First-principles data

| Formula | Space group | Method | Refractive index at long wavelengths | Electronic permittivity | Refractive index at 589 nm | Birefringence at long wavelengths | Birefringence at 589 nm | Abbe number |
|---|---|---|---|---|---|---|---|---|
| Ca3TeO6 | No. 148 | r2SCAN shifted to the HSE06 gap | 1.81 | 3.26 | 1.83 | 0.011 | 0.011 | 50 |
| SrTaSbO6 | P-31c | r2SCAN shifted to the HSE06 gap | 1.87 | 3.51 | 1.91 | 0.100 | 0.109 | 38 |